coloradoite (HgTe), (100) surface plane by r²SCAN => E_vac − E_VBM 5.11 eV [experiment: HgTe (F-43m): surface ionisation energy = 5.5 eV (photoelectric threshold)]
monoclinic barium copper cobalt fluoride BaCuCoF6 in C2, #5 by r2SCAN+U and HSE06 (remark: signs depend on the cell's orientation) => piezoelectric stress coefficient e14 -0.01 C/m², piezoelectric stress coefficient e16 0.24 C/m², piezoelectric stress coefficient e21 0.10 C/m², piezoelectric stress coefficient e22 0.48 C/m², piezoelectric stress coefficient e23 0.15 C/m², piezoelectric stress coefficient e25 0.15 C/m²
trigonal SrBeSbH in P3m1, #156, under uniaxial strain of -1.5% in the [0001] direction by HSE => calculated E_g^dir 2.755 eV, strain energy per atom 1.062 meV/atom, uniaxial tensile stress (negative in compression) -1.175 GPa
tetragonal CrMn2GeC in I4/mcm, #140, (001) surface plane, CrGe-terminated, with 2 Mn beneath by r²SCAN => E_vac − E_F 4.43 eV
tetragonal gold indium selenide AuInSe2 in I-42m, #121, valence-band holes by HSE06 + SOC => maximum S²σ/τ at room temperature 11 ×10¹⁰ W/(m K² s), maximum S²σ/τ at 600 K 28 ×10¹⁰ W/(m K² s), maximum S²σ/τ at 900 K 37 ×10¹⁰ W/(m K² s)
orthorhombic SrAlB3O7 in Cmme, #67, (010) surface plane, SrO-terminated, with B beneath and, on the other side, B-terminated, with O beneath by r²SCAN => surface energy averaged over both terminations 1.29 J/m^2, occupied surface-state energy relative to the VBM 0.50 eV, mean direction-averaged surface stress (tensile positive) 0.7 N/m
Hf2FeAs2 in P63/mmc by r²SCAN => net spin moment 0.00 μB/atom
tetragonal strontium calcium germanide Sr4CaGe3 in I4/mcm, #140 by r²SCAN => total solar absorptance of an opaque surface 58 %, T_lum (film thickness 10 nm) 23 %, width of the hyperbolic region 0.00 eV, mean imaginary dielectric constant ε₂ due to interband transitions at wavelengths of 800 to 2500 nm 7.1